Calculated properties

BaPtAl9 (P63/mmc) / r²SCAN / optical dielectric constant (real part, 633 nm): -8.1 / imaginary relative permittivity (2nk) at 633 nm: 36
Y3Pt7Au2 (R-3m) / r²SCAN / interband part of Im ε(ω) at a photon energy of 0.5 eV: 80 / interband part of Im ε(ω) at a photon energy of 0.75 eV: 58 / interband part of Im ε(ω) at a photon energy of 1 eV: 44 / interband part of Im ε(ω) at a photon energy of 1.25 eV: 43 / interband part of Im ε(ω) at a photon energy of 1.5 eV: 33 / interband part of Im ε(ω) at a photon energy of 2 eV: 22
ThNF (R-3m), +1.5% biaxial strain in the (0001) plane / r²SCAN / softest optical mode frequency at q = 0 (negative if unstable): 97.32 cm^-1
TlV4Se5S3 (Cm) / r²SCAN / elastic shear modulus: 13 GPa / modulus of elasticity in tension: 34 GPa
Cs3ThF7 (Cm) / r²SCAN / E above hull: 17 meV/atom / cohesion energy: 4.96 eV/atom / ρ: 4.59 g/cm3 / E_form (SOC): -3.673 eV/atom
post-titanite CaGe2O5 / r²SCAN / ion-clamped dielectric constant: 3.65 / ionic part of the relative permittivity: 6.45 / index of refraction (n): 1.91 / n_max − n_min: 0.100 / normal-incidence reflectance below the band gap: 0.098 / electronic part of the polarisability (α_el): 9.71 Å³ per formula unit
NbFeB (P-62m) / r²SCAN / elastic stiffness C11: 435 GPa / elastic stiffness C12: 108 GPa / elastic stiffness C13: 159 GPa / elastic stiffness C33: 426 GPa / elastic stiffness C44: 204 GPa
CdHg4Se2Te3 (I-4m2) / r²SCAN / softest optical mode frequency at q = 0 (negative if unstable): 14.79 cm^-1
melt-quenched amorphous silicon-selenium (6 at.% Si and 94 at.% Se) / r2SCAN+rVV10 (remark: a learned potential made the glass) / isochoric specific heat capacity from harmonic phonons at 100 K: 0.230 J g⁻¹ K⁻¹ / isochoric specific heat capacity from harmonic phonons at 150 K: 0.270 J g⁻¹ K⁻¹ / isochoric specific heat capacity from harmonic phonons at 200 K: 0.291 J g⁻¹ K⁻¹ / isochoric specific heat capacity from harmonic phonons at 250 K: 0.303 J g⁻¹ K⁻¹ / isochoric specific heat capacity from harmonic phonons at room temperature: 0.310 J g⁻¹ K⁻¹ / isochoric specific heat capacity from harmonic phonons at 400 K: 0.318 J g⁻¹ K⁻¹
Ni3Cu2Al (C2/m) / r²SCAN / ΔH_f: -0.2 eV/atom
PtCuZn (I4mm) / PBEsol / elastic tensor component C13: 174.5 GPa / elastic tensor component C33: 186.3 GPa / elastic tensor component C44: 109.2 GPa / Drude ħω_p (rms average over x, y and z): 6.618 eV / in-plane Drude plasma frequency: 6.344 eV / ħω_p,c: 7.135 eV
film of Pm-3n Nb3Pt(100) on P42/nmc HfO2(001) / r2SCAN+rVV10 with HSE06 band edges (remark: this method failed a lab check: a barrier's change between two metals on one substrate) / n-type barrier height: 1.68 eV / p-type barrier height: 4.63 eV
Sb2S3 (P21/m), electrons as charge carriers / HSE06 with spin–orbit coupling / Seebeck coefficient (1e+18 cm⁻³ doping, 600 K): -588 uV/K / Seebeck coefficient (1e+19 cm⁻³ doping, 600 K): -390 uV/K / Seebeck coefficient (1e+20 cm⁻³ doping, 600 K): -203 uV/K / Seebeck coefficient (1e+21 cm⁻³ doping, 600 K): -68 uV/K
Ba5SiBi2 (Pnma) / r2SCAN+rVV10 / Si-site V_zz: 1.80 ×10²¹ V/m² / Si quadrupolar asymmetry parameter η_Q: 0.63 / Bi-site V_zz: 10.4 ×10²¹ V/m² / Bi quadrupolar asymmetry parameter η_Q: 0.86 / magnitude of e²qQ/h at the Bi site: 106 MHz / highest nuclear quadrupole resonance frequency of bismuth: 16.6 MHz
Sn5Ge3Si4 (Pm), neutral antisite Si on the Sn sublattice (site 5 of 5), 24-atom cell, from the pure elements / r2SCAN+rVV10 / formation energy: 0.0 eV
Ho3Ag3Ga8 (Immm) / r²SCAN / orbital-resolved DOS at E_F for Ho 5d (eV⁻¹ per Ho atom): 0.39 / orbital-resolved DOS at E_F for Ag 4d (eV⁻¹ per Ag atom): 0.048 / orbital-resolved DOS at E_F for Ga 4s (eV⁻¹ per Ga atom): 0.029 / orbital-resolved DOS at E_F for Ga 4p (eV⁻¹ per Ga atom): 0.12